Ba₈ScHf₃Ta₄O₂₄ (space group #123) by r²SCAN (remark: the magnetic order is undecided) => total spin moment 0.8 μB/formula unit